{"formula": "MgNi(CO3)2", "sg": "R-3, no. 148", "xc": "r²SCAN", "remark": "the magnetic order is undecided", "maximum local moment m_max [μB]": 1.68, "spontaneous magnetization [T]": 0.26, "magnetic energy difference ΔE = E_other − EFM (lowest-energy other order) [meV per magnetic atom]": 0.0}
{"formula": "Fe2V4O13", "sg": "C2/m", "xc": "r²SCAN+U", "maximum local moment m_max [μB]": 3.91, "spontaneous magnetization [T]": 0.00, "magnetic energy difference ΔE = E_other − EFM (lowest-energy other order) [meV per magnetic atom]": -108.6}
{"formula": "FeCoAs2", "sg": "Pmn2_1, no. 31", "xc": "r²SCAN", "remark": "the magnetic order is undecided", "maximum local moment m_max [μB]": 1.56, "spontaneous magnetization [T]": 0.21, "absolute spin polarisation at the Fermi level [%]": 81, "magnetic energy difference ΔE = E_other − EFM (lowest-energy other order) [meV per magnetic atom]": 2}
{"formula": "Ba2Fe2Al2H13", "sg": "P3m1, no. 156", "xc": "r²SCAN", "remark": "the magnetic order is undecided", "maximum local moment m_max [μB]": 0.23, "spontaneous magnetization [T]": 0.06, "magnetic energy difference ΔE = E_other − EFM (lowest-energy other order) [meV per magnetic atom]": 0.0}
{"formula": "Co3Mn3W2O12", "sg": "P1, no. 1", "xc": "r²SCAN+U", "maximum local moment m_max [μB]": 4.16, "magnetic energy difference ΔE = E_other − EFM (lowest-energy other order) [meV per magnetic atom]": -24}
{"formula": "LaTcOsGe2", "sg": "I-4m2", "xc": "r²SCAN+rVV10", "remark": "the magnetic order is undecided", "maximum local moment m_max [μB]": 0.19, "spontaneous magnetization [T]": 0.03, "absolute spin polarisation at the Fermi level [%]": 10, "magnetic energy difference ΔE = E_other − EFM (lowest-energy other order) [meV per magnetic atom]": 0.0}
{"formula": "Mn2RhGe2", "sg": "P-6m2", "xc": "r²SCAN", "maximum local moment m_max [μB]": 3.84, "spontaneous magnetization [T]": 0.00, "absolute spin polarisation at the Fermi level [%]": 0.0, "magnetic energy difference ΔE = E_other − EFM (lowest-energy other order) [meV per magnetic atom]": -24.1}
{"formula": "ScZrMn4", "sg": "P-3m1, no. 164", "xc": "r²SCAN", "maximum local moment m_max [μB]": 3.59, "spontaneous magnetization [T]": 0.00, "absolute spin polarisation at the Fermi level [%]": 0.0, "magnetic energy difference ΔE = E_other − EFM (lowest-energy other order) [meV per magnetic atom]": -198}
{"formula": "HfMn2B4", "sg": "Immm, no. 71", "xc": "r²SCAN", "maximum local moment m_max [μB]": 2.45, "spontaneous magnetization [T]": 0.87, "absolute spin polarisation at the Fermi level [%]": 6, "magnetic energy difference ΔE = E_other − EFM (lowest-energy other order) [meV per magnetic atom]": 15.8}
{"formula": "CuZnFe4O8", "sg": "Cm, no. 8", "xc": "r²SCAN+U", "maximum local moment m_max [μB]": 3.96, "spontaneous magnetization [T]": 0.86, "magnetic energy difference ΔE = E_other − EFM (lowest-energy other order) [meV per magnetic atom]": -116, "lab value": "Cu0.5Zn0.5Fe2O4 (alloy, Fd-3m): saturation moment per atom 0.671 μB"}
{"formula": "Mn2CoGe2", "sg": "Pnma, no. 62", "xc": "r²SCAN", "maximum local moment m_max [μB]": 3.42, "spontaneous magnetization [T]": 1.26, "absolute spin polarisation at the Fermi level [%]": 27, "magnetic energy difference ΔE = E_other − EFM (lowest-energy other order) [meV per magnetic atom]": 53}
{"formula": "USi", "sg": "Pnma, no. 62", "xc": "r²SCAN", "maximum local moment m_max [μB]": 2.56, "spontaneous magnetization [T]": 0.90, "absolute spin polarisation at the Fermi level [%]": 45, "magnetic energy difference ΔE = E_other − EFM (lowest-energy other order) [meV per magnetic atom]": 13}